compound  symmetry  functional  volume of the unit cell [Å³]  number of formula units Z
Tc-Co compound TcCo₃  P6₃/mmc  r2SCAN meta-GGA  90.80  2